We ran SevenNet-l3i5 (machine-learned potential) on Sc4AlInSe2 in P2/m and found that its energy of mixing from Sc2InSe and Sc2AlSe in the R-3m structure is -1.574 meV/atom.